compound & space group & theory & result \\
\hline
AgCmSe$_{2}$ & P-42$_{1}$m & r2SCAN+rVV10 & in-plane (ab) hole effective mass 0.72 m_0; m*$_{h}$,∥c 0.60 m_0 \\
NaY$_{2}$SbO$_{6}$ & R3 & r²SCAN & in-plane (ab) hole effective mass 8.8 m_0; m*$_{h}$,∥c 14 m_0 \\
C15H9NO4S & P-1 & r2SCAN+rVV10 & hole effective mass at 6° from the a axis 4.5 m_0; hole effective mass at 14° from the normal to the ac plane 21 m_0 \\
K3Tb3PaS8 & R-3m & r2SCAN+rVV10 & in-plane (ab) hole effective mass 44 m_0 \\
FrEuMo$_{2}$O$_{8}$ & P-3m1 & r2SCAN+U & in-plane (ab) hole effective mass 16 m_0 \\
Ag2CdSiTeS3 & Cm & r²SCAN & hole effective mass along b 0.41 m_0; m$_{h}$* (18° from c*) 1.5 m_0; hole effective mass at 18° from the a axis 2.3 m_0 \\
K$_{3}$Sr$_{2}$OsO$_{6}$ & C2/m & r²SCAN & m$_{h}$* along a 3.0 m_0 \\
Ca$_{4}$PbPo$_{5}$ & I4/mmm & r2SCAN+rVV10 & in-plane (ab) hole effective mass 0.13 m_0 \\
lepidocrocite (FeO2H) & Cmcm & r2SCAN+U & m*$_{h}$,∥c 1.5 m_0; m$_{h}$* along a 2.5 m_0; hole effective mass along b 20 m_0 \\
C$_{6}$H$_{3}$Cl$_{2}$OTl & P2$_{1}$/c & r2SCAN+rVV10 & hole effective mass at 3° from the a axis 3.5 m_0; m$_{h}$* (3° from c*) 25 m_0; hole effective mass along b 34 m_0 \\
BaTi(AsO4)2 & P-3 & r²SCAN & in-plane (ab) hole effective mass 3.7 m_0; m*$_{h}$,∥c 5.9 m_0 \\
Fr$_{3}$Mg$_{2}$F$_{7}$ & I4/mmm & r²SCAN & in-plane (ab) hole effective mass 1.9 m_0 \\